Calculations on MgTi$_3$B (space group Pm$\bar{3}$m, No. 221) with r2SCAN meta-GGA yield a magnetic moment per formula unit of 0.00 μB.
With DFT (PBEsol), we obtain for ZrTaFe3Co (space group R3m) a magnetic moment of 0.00 μB per formula unit.
With r2SCAN meta-GGA, we obtain for CaRhIn (space group Pnma, No. 62) a net magnetic moment of 0.00 μB per formula unit.
Calculations on RaOs$_2$O$_6$ (space group Fd$\bar{3}$m, No. 227) with HSE06 hybrid DFT yield a net magnetic moment of 0.00 μB per formula unit.
With r2SCAN meta-GGA, we obtain for HfTiTc (space group I4mm) (remark: the magnetic order is undecided) a net magnetic moment per formula unit of 1.12 μB.
Calculations on FeMn2Ni (space group P4/mmm) with DFT (PBEsol) (remark: not the ground state; doubtful) yield a magnetic moment of 0.15 μB/formula unit.
Calculations on BiAsSe$_3$ (space group R3m, No. 160) with rev-vdW-DF2 yield a total spin moment of 0.00 μB/formula unit.
Calculations on Ba4Sc7HfZr4SbS23 (space group P1) with r²SCAN+rVV10 yield a net magnetic moment of 0.00 μB per formula unit.